First-principles data

crystal & symmetry & case & method & remark & electron effective mass m* [m₀] \\
\hline
2H delafossite InAgO$_2$ & - & - & DFT-PBEsol & doubtful: the gap is so narrow that the bands may be inverted & 0.30 \\
RbKCl$_2$F$_{12}$ & #148 & +1% (11$\bar{2}$0) biaxial strain & DFT-r2SCAN & doubtful & 3.74 \\
Sr2BiInSe5 & Cmc21 & - & r2SCAN+rVV10 & - & 0.25 \\
Sn3S4Se2 & - & sheet, +0.75% biaxial strain in its plane & PBEsol+D3 & doubtful & 0.36 \\
CuI$_2$Br$_4$ & #1 & - & r2SCAN+rVV10 & - & 0.85 \\
CaS3 & Aea2 & - & PBEsol+D3(BJ) & - & 0.61 \\
BN & Fmm2 & +3% shear strain between [100] and [010] & DFT (LDA) & - & 0.45 \\
Zn$_4$SnSiO$_8$ & #216 & - & DFT-r2SCAN & - & 0.27 \\
MnUI$_6$ & #162 & - & r2SCAN+U+rVV10 & - & 7.60 \\
CaSc$_2$TiO$_6$ & #146 & - & DFT-PBEsol & doubtful & 4.07 \\
HfSi2GeO8 & Cmm2 & - & DFT-PBEsol & - & 0.43 \\
Bi$_2$IrSe$_4$Cl & #12 & - & r2SCAN+rVV10 & - & 0.30 \\
calcium borohydride borate & #36 & - & DFT-r2SCAN & - & 0.96 \\
MgCd$_2$Te$_3$ & #9 & +1% [010] uniaxial strain, lateral dimensions fixed & DFT-PBEsol & - & 0.10 \\
MgCr2O6 & Amm2 & - & r2SCAN+U & - & 2.60 \\
Li$_3$H$_2$F & #71 & - & AK13 & - & 0.89 \\
Y2Pa2Se7 & Imm2 & - & DFT-r2SCAN & - & 2.30 \\
RbKAuSb & #40 & - & r2SCAN+rVV10 & - & 0.41 \\
Ca$_2$HfOS$_3$ & #71 & - & DFT-r2SCAN & - & 0.47 \\
C$_{21}$H$_{15}$F$_2$NO & #4 & - & r2SCAN+rVV10 & - & 17.00 \\
Ba3MgTa2O9 & P-3m1 & at 6 GPa & HLE17 & - & 0.87 \\
Cs$_2$TlAsF$_6$ & #225 & - & DFT-r2SCAN & - & 0.59 \\
CsFeO$_2$ & #227 & - & r2SCAN+U & - & 9.90 \\
CsKAuP & #11 & - & DFT-r2SCAN & - & 0.37 \\